Calculated properties

Q: What does PBEsol give for tetragonal BeZnSi2As4 (I-42m)?
A: The reciprocal of the direction-averaged inverse hole effective mass is 0.182 m0, the Hill-averaged shear modulus G_H is 51.13 GPa, the Hill Young's modulus E_H is 126.3 GPa, the elastic stiffness constant C11 is 128.0 GPa and the elastic stiffness constant C12 is 55.31 GPa.

Task: estimate the r2SCAN + spin-orbit coupling result for monoclinic Sn6TaOF15 (Cc).
Answer: spin-splitting energy ΔE (VB) 2 meV, SOC-induced conduction-band spin splitting 31 meV and coefficient α of the linear-in-k spin splitting in the conduction band 0.11 eV Å

Task: estimate the r2SCAN result for rhombohedral SrNbO2 (R-3).
Answer: volume per atom 15.1 Å^3/atom

Q: What does r2SCAN give for orthorhombic Mg14ZrCu (Amm2)?
A: The Drude plasma frequency is 3.63 eV, the root-mean-square Fermi velocity is 5.23 ×10⁵ m/s, the product of resistivity and mean free path is 21.6 ×10⁻¹⁶ Ω m², the minimum unscreened plasma frequency is 2.85 eV, the maximum plasma frequency is 4.04 eV and the ρλ product along the best axis is 18.4 ×10⁻¹⁶ Ω m².

Task: estimate the r2SCAN result for the 119Sn Mössbauer spectrum of La2Pd4Ga3Sn (P-4m2).
Answer: δ_IS (Sn, rel. to CaSnO3 or SnO2) 1.74 mm/s, nuclear quadrupole splitting of Sn 0.91 mm/s, main component V_zz of the EFG tensor at Sn -11.0 ×10²¹ V/m² and η of the EFG at Sn 0.00

Task: estimate the r2SCAN result for monoclinic La3CF5 (C2/c).
Answer: C44 45.4 GPa, C55 35.3 GPa, C66 35.9 GPa, C15 0.2 GPa, C25 2.1 GPa and C35 0.1 GPa

Task: estimate the r2SCAN result for tetragonal Y5Co2Ir (I4/mcm).
Answer: DOS at the Fermi level (SOC included) 0.72 per eV per atom and atomization energy per atom with SOC 4.81 eV atom⁻¹

Task: estimate the r2SCAN result for tetragonal LaFe2Ga2C (P4/mmm).
Answer: shear modulus μ 80.7 GPa, elastic modulus 197 GPa, Poisson's ratio 0.22, density 7.28 g/cc, inverse volume compressibility 116 GPa and A^U 0.06

Task: estimate the r2SCAN+U result for the (100) surface of MnGeO4 (I41md).
Answer: surface formation energy 1.15 J m-2

Task: estimate the HSE06 result for rhombohedral Ce5Y2O13 (R3m).
Answer: calculated smallest direct band-gap energy E_g,dir 2.80 eV, calculated band gap in the presence of spin-orbit coupling 2.61 eV and calculated direct band gap with SOC 2.67 eV

Task: estimate the PBEsol result for RbC2N2Br (C2/m).
Answer: lowest zone-center optical phonon frequency (negative if imaginary) -95.71 cm-1, one-third of the trace of the high-frequency dielectric tensor 2.266 and static refractive index n(0) averaged over directions 1.505

Task: estimate the r2SCAN result for monoclinic Mg3SnSi2O8 (C2/m) ((100) in-plane biaxial strain of +2%).
Answer: calculated band-gap energy 2.60 eV

Task: estimate the r2SCAN+rVV10 result for Cmcm ScSi(001) on Fm-3m Al(100), fit 3.
Answer: ideal work of separation 1.93 J m-2, shortest interatomic distance across the interface 2.43 Å and Φ(ScSi) − Φ(Al) -0.525 eV

Task: estimate the r2SCAN+rVV10 result for triclinic C20H20CoN2O8 (P-1).
Answer: electron mass 9° off the a-axis 1.8 m0 and electron effective mass at 7° from [111] 3.7 m0

Task: estimate the r2SCAN result for tetragonal MgCd2F6 (P4_2/mnm).
Answer: main component V_zz of the EFG tensor at Mg 0.60 ×10²¹ V/m², η of the EFG at Mg 0.48, magnitude of e²qQ/h at the Mg site 2.89 MHz, Mg NQR frequency ν_NQR (highest line) 0.833 MHz, main component V_zz of the EFG tensor at Cd 5.15 ×10²¹ V/m² and η of the EFG at Cd 0.04

Q: What does r2SCAN give for monoclinic Ti5S8 (C2/m)?
A: The RMS atomic displacement (Ti, a axis, 298 K) is 0.081 Å, the rms displacement of Ti along the b axis at 298 K is 0.087 Å, the root mean square atomic displacement (Ti, ∥ c, 298 K) is 0.084 Å, the RMS atomic displacement (S, a axis, 298 K) is 0.080 Å, the rms displacement of S along the b axis at 298 K is 0.078 Å and the root mean square atomic displacement (S, ∥ c, 298 K) is 0.079 Å.

Task: estimate the r2SCAN result for Ti2Mn (I4/mmm).
Answer: Curie temperature T_C 238 K, mean-field critical temperature 279 K and Weiss temperature 279 K

Task: estimate the r2SCAN result for triclinic FeSi4P4 (P1) (remark: signs depend on the cell's orientation).
Answer: d21 coefficient -0.3 pC/N, d22 coefficient 0.6 pC/N, d23 coefficient 0.4 pC/N, d24 coefficient 0.1 pC/N, d25 coefficient 0.1 pC/N and d26 coefficient 0.2 pC/N

Task: estimate the r2SCAN with HSE06 band edges result for N on Ge's site in half-Heusler TiPtGe (F-43m).
Answer: (0/1+) thermodynamic transition level above the valence band edge 0.32 eV, donor ionization energy (0/1+) 1.31 eV, acceptor ionization energy (1-/0) 0.63 eV, (1-/0) thermodynamic transition level below the conduction band edge 1.00 eV, (2-/1-) thermodynamic transition level above the valence band edge 0.75 eV and (2-/1-) thermodynamic transition level below the conduction band edge 0.88 eV

Task: estimate the r2SCAN result for cubic UAs (Fm-3m) (remark: doubtful).
Answer: compression modulus 68 GPa
When it is measured, the bulk modulus is 100.7 GPa (6-coordinated).

Task: estimate the r2SCAN+rVV10 result for ZnAl4S7 (Pmn21) (at 300 K).
Answer: lattice thermal conductivity (k_L) 3.3 W/m-K, isotopically pure κ_ph 3.3 W/m-K, lattice thermal conductivity at a grain size of 100 nm 2.1 W/m-K, phononic thermal diffusivity 2.2 mm²/s, isochoric heat capacity per unit volume 1.45 MJ/(m³ K) and heat-capacity-weighted anharmonic linewidth (% of frequency) 1.3

Q: What does HSE06 give for tetragonal Hg2TiO4 (P4_322)?
A: The calculated band-gap energy is 1.59 eV.

Q: What does r2SCAN give for rhombohedral CdHg3SeTe3 (R3m)?
A: The lowest zone-center optical phonon frequency (negative if imaginary) is 10.04 cm-1, the orientation-averaged phonon thermal conductivity at 300 K is 0.387 W/m-K, the phonon thermal conductivity κ_ph in the plane normal to c at 300 K is 0.368 W/m-K, the lattice thermal conductivity parallel to c (300 K) is 0.425 W/m-K and the average κ_L at 300 K (isotopically pure) is 0.388 W/m-K.

Q: What does r2SCAN + spin-orbit coupling give for holes in zircon-type ScVO4?
A: The peak relaxation-time-normalized power factor at 300 K is 9.8 ×10¹⁰ W/(m K² s), the peak relaxation-time-normalized power factor at 600 K is 27 ×10¹⁰ W/(m K² s) and the peak relaxation-time-normalized power factor at 900 K is 42 ×10¹⁰ W/(m K² s).